First-principles data

compound & symmetry & theory & result \\
\hline
ZrSi$_5$C$_6$ & P31m, no. 157 & PBE & unit-cell volume 136.0 Å³; number of atoms in the cell 12 \\
C$_{10}$H$_6$O$_2$ & P$\bar{1}$, no. 2 & PET-OMat-S+D3(BJ) (machine-learned potential) & cell volume 367.1 Å³; number of atoms in the cell 36; volume per atom 10.20 Å³ \\
In$_2$S$_2$Te & I4$_1$md, no. 109 & PET-OMAD-S (machine-learned potential) & unit cell volume 617.8 Å³; number of atoms in the cell 20 \\
HfSiO$_4$ & P$\bar{6}$m2, no. 187 & PBEsol & unit-cell volume 275.3 Å³; number of atoms in the cell 12 \\
HfZrS$_2$Te$_2$ & P$\bar{3}$m1, no. 164 & rVV10 & unit cell volume 161.0 Å³; number of formula units Z 1; volume per atom 26.84 Å³ \\
Ga7NP3As3 & R3m & PET-OMat-S (machine-learned potential) & cell volume (hexagonal axes) 872.1 Å³; number of atoms in the cell 42; volume per atom 20.77 Å³ \\
BaAu$_2$SnS$_4$ & I222, no. 23 & r²SCAN & conventional cell volume (16 atoms) 428.8 Å³; volume per atom 26.80 Å³ \\
Ba$_2$Ni$_2$I & R$\bar{3}$m, no. 166 & r²SCAN & unit cell volume (hexagonal axes) 455.6 Å³; number of formula units Z 3 \\
AgMg$_6$GaSe$_8$ & F$\bar{4}$3m, no. 216 & r²SCAN & conventional cell volume (Z = 4) 1676 Å³; volume per atom 26.19 Å³ \\
Mg$_4$I$_5$Br$_3$ & Cm, no. 8 & r2SCAN+D3(BJ) & unit cell volume 760.2 Å³; number of formula units Z 2 \\
NaLiZnGeSe$_4$ & Pc, no. 7 & PET-OMat-S (machine-learned potential) & unit cell volume 423.0 Å³; number of atoms in the cell 16 \\
Ni$_4$Ga$_3$Si & R3, no. 146 & r²SCAN & unit cell volume (hexagonal axes) 286.1 Å³; number of atoms in the cell 24; volume per atom 11.92 Å³ \\
MnFeCo$_2$ & Pmm2, no. 25 & OFR2 & unit cell volume 41.84 Å³; number of atoms in the cell 4; volume per atom 10.46 Å³ \\
InAl$_5$P$_6$ & Cm, no. 8 & PET-OMAD-S (machine-learned potential) & cell volume (Z = 2) 509.1 Å³ \\
ordered Sn$_{0.5}$Ge$_{0.5}$O$_2$ & Cmmm, no. 65 & PBEsol & volume of the conventional unit cell (12 atoms) 129.3 Å³ \\
PbCdZn2Se4 & I-4 & r²SCAN & volume of the conventional unit cell 444.2 Å³; number of atoms in the cell 16 \\
MoCu$_5$ & R$\bar{3}$c, no. 167 & PBE & cell volume (hexagonal axes) 455.8 Å³; number of atoms in the cell 36; volume per atom 12.66 Å³ \\
Rh$_3$AgCu$_4$ & Cm, no. 8 & PBEsol & unit cell volume (Z = 2) 208.1 Å³; volume per atom 13.01 Å³ \\
Ca$_2$MgGe$_2$ & P4/mbm, no. 127 & PBE & unit cell volume (Z = 2) 244.4 Å³; volume per atom 24.44 Å³ \\
fcc Li & - & LDA & unit-cell volume 75.50 Å³; number of atoms in the cell 4 \\
BaMnO$_3$ & P$\bar{6}$m2, no. 187 & r²SCAN & conventional cell volume (30 atoms) 387.3 Å³ \\
Ca2PdAg & Fm-3m & r²SCAN & cell volume (Z = 4) 371.7 Å³ \\
alpha-Ti & P6$_3$/mmc, no. 194 & EAM (force field) & unit cell volume 35.73 Å³; number of atoms in the cell 2; volume per atom 17.86 Å³ \\
Ga$_2$AlBAs$_4$ & I$\bar{4}$2m, no. 121 & PET-OMAD-S (machine-learned potential) & cell volume V (16 atoms) 321.8 Å³ \\